DFT results

[r2SCAN meta-GGA] PbTi3O7 (P21/m), (100)-oriented surface: surface ionization potential (IP) = 5.7 eV